{"formula": "triclinic Ag₄Br₅Cl₂", "sg": "P1̄", "xc": "r2SCAN+rVV10", "cell volume V (Z = 1) [Å³]": 296.9}